{"formula": "Sc4C2ON", "sg": "I-4m2, #119", "xc": "r2SCAN", "unit-cell volume [Å³]": 191.0, "number of formula units Z": 2}
{"formula": "mullite-type Fe4Bi2O9", "xc": "BLYP", "volume of the unit cell (Z = 2) [Å³]": 436.8}
{"formula": "MgCaGe", "sg": "Pnma, #62", "xc": "PET-OMat-S+D3(BJ) (machine-learned potential)", "unit cell volume (12 atoms) [Å³]": 268.5, "volume per atom [Å³]": 22.38}
{"formula": "Th3La3Si4", "sg": "Amm2, #38", "xc": "r2SCAN", "cell volume [Å³]": 533.8, "number of formula units Z": 2}
{"formula": "Rb2TeBr4I2", "sg": "C2/m, #12", "xc": "r2SCAN", "unit cell volume (18 atoms) [Å³]": 707.8, "volume per atom [Å³]": 39.32}
{"formula": "Fe3N", "sg": "P6322", "xc": "PBE", "conventional cell volume [Å³]": 81.82, "number of atoms in the cell": 8}
{"formula": "LaCa4O4N", "sg": "I4/m, #87", "xc": "HSE06", "unit cell volume [Å³]": 299.0, "number of formula units Z": 2}
{"formula": "ZnLi2SiS2Te2", "sg": "C2, #5", "xc": "r2SCAN", "volume of the conventional unit cell (Z = 2) [Å³]": 375.4}